Mg2PdAu (Fm-3m) by r²SCAN => average volume of magnesium atoms by Bader partitioning 5.6 Å3, average volume of palladium atoms by Bader partitioning 25.4 Å3, average volume of gold atoms by Bader partitioning 29.7 Å3
SrAgCu2F8 (I-4) by r²SCAN+U => average volume of silver atoms by Bader partitioning 14.2 Å3, average volume of strontium atoms by Bader partitioning 15.9 Å3, average volume of copper atoms by Bader partitioning 11.6 Å3, average volume of fluorine atoms by Bader partitioning 13.5 Å3
YMgSn3 (Pbcm) by r²SCAN => average volume of yttrium atoms by Bader partitioning 17.1 Å3, average volume of magnesium atoms by Bader partitioning 7.6 Å3, average volume of tin atoms by Bader partitioning 34.1 Å3
Mn3Fe (Cmmm) by r²SCAN => average volume of manganese atoms by Bader partitioning 13.3 Å3, average volume of iron atoms by Bader partitioning 14.2 Å3
Ba21Al40 (P31m) by r²SCAN => average volume of barium atoms by Bader partitioning 28.8 Å3, average volume of aluminum atoms by Bader partitioning 27.0 Å3
Sb2CNS3F11 (P-1) by r²SCAN+rVV10 => average volume of antimony atoms by Bader partitioning 8.3 Å3, average volume of carbon atoms by Bader partitioning 7.6 Å3, average volume of nitrogen atoms by Bader partitioning 15.3 Å3, average volume of sulfur atoms by Bader partitioning 21.4 Å3, average volume of fluorine atoms by Bader partitioning 15.9 Å3
SrLaAgSi3 (Fmmm) by r²SCAN => average volume of strontium atoms by Bader partitioning 19.1 Å3, average volume of lanthanum atoms by Bader partitioning 23.5 Å3, average volume of silver atoms by Bader partitioning 25.1 Å3, average volume of silicon atoms by Bader partitioning 23.7 Å3
Sr2Cu6P5 (I4/mmm) by r²SCAN => average volume of strontium atoms by Bader partitioning 16.4 Å3, average volume of copper atoms by Bader partitioning 12.8 Å3, average volume of phosphorus atoms by Bader partitioning 19.2 Å3
Ba2SnAsP (P21/m) by r²SCAN+rVV10 => average volume of barium atoms by Bader partitioning 29.2 Å3, average volume of tin atoms by Bader partitioning 27.5 Å3, average volume of arsenic atoms by Bader partitioning 41.5 Å3, average volume of phosphorus atoms by Bader partitioning 34.4 Å3
NaInGa2Cl8 (P-3) by r²SCAN+rVV10 => average volume of sodium atoms by Bader partitioning 9.0 Å3, average volume of indium atoms by Bader partitioning 32.7 Å3, average volume of gallium atoms by Bader partitioning 10.8 Å3, average volume of chlorine atoms by Bader partitioning 31.7 Å3
C12H12BIN8Pb (P-1) by r²SCAN+rVV10 => average volume of lead atoms by Bader partitioning 26.5 Å3, average volume of boron atoms by Bader partitioning 1.4 Å3, average volume of carbon atoms by Bader partitioning 10.2 Å3, average volume of nitrogen atoms by Bader partitioning 13.2 Å3, average volume of hydrogen atoms by Bader partitioning 6.3 Å3, average volume of iodine atoms by Bader partitioning 59.3 Å3
CaNi4Sn (F-43m) by r²SCAN => average volume of calcium atoms by Bader partitioning 11.3 Å3, average volume of nickel atoms by Bader partitioning 13.5 Å3, average volume of tin atoms by Bader partitioning 19.6 Å3